DFT results

Q: What does r2SCAN give for MnV3Se6 [R3]?
A: The mean Mn Bader volume is 11.5 Å3, the mean V Bader volume is 10.7 Å3 and the mean Se Bader volume is 26.7 Å3.

Task: estimate the HSE06 + SOC result for Sb2AsSe2 [C2/m].
Answer: intrinsic Seebeck coefficient at 300 K -185 uV/K, intrinsic Seebeck coefficient at 600 K -122 uV/K and intrinsic Seebeck coefficient at 900 K -101 uV/K